Simulation summary

With r2SCAN meta-GGA, we obtain for MnFeGe2 in Cm a net spin moment of 0.0 Bohr magnetons per atom.